DFT results

| Crystal | Symmetry | Functional | Plasma frequency [eV] | RMS Fermi velocity [×10⁵ m/s] | Product of resistivity and mean free path [×10⁻¹⁶ Ω m²] | min. plasma freq. [eV] | ω_p,max [eV] | ρλ product along the best axis [×10⁻¹⁶ Ω m²] |
|---|---|---|---|---|---|---|---|---|
| BaZn2F7 | Cmmm | r²SCAN | 1.60 | 1.86 | 38.8 | 0.49 | 1.95 | 24.5 |
| YZn11Si | C2/m | r²SCAN | 5.12 | 8.14 | 16.7 | 4.50 | 5.96 | 13.3 |
| Ag2Au8Sn | No. 12 | r²SCAN | 6.23 | 9.99 | 13.4 | 5.70 | 6.61 | 11.9 |
| Zr2Zn2Ga | P4/mbm | r²SCAN | 3.25 | 3.78 | 18.9 | 2.82 | 3.97 | 11.5 |
| Pd12Au3Al | No. 123 | r²SCAN | 5.12 | 3.82 | 8.97 | 4.88 | 5.23 | 8.76 |
| Sr6Bi3O | No. 36 | r2SCAN+rVV10 | 1.57 | 3.08 | 65.6 | 1.04 | 2.20 | 34.7 |
| Zr3NbPd2 | No. 123 | r²SCAN | 4.21 | 3.75 | 11.3 | 3.52 | 4.51 | 9.68 |
| BaZnIn4 | Cmcm | r²SCAN | 4.57 | 7.67 | 19.2 | 3.79 | 5.15 | 15.9 |
| Ca3Ag8Sn | No. 160 | r²SCAN | 3.10 | 5.20 | 27.9 | 2.96 | 3.36 | 24.4 |
| Sc3Zr2Cu3 | No. 71 | r²SCAN | 3.47 | 3.22 | 14.3 | 2.68 | 4.08 | 11.4 |
| Ca3Ir4In7 | No. 12 | r²SCAN | 3.60 | 4.99 | 20.1 | 2.78 | 4.62 | 12.5 |
| ZnZr4N2S | No. 187 | r²SCAN | 2.90 | 4.09 | 25.9 | 2.63 | 3.03 | 23.7 |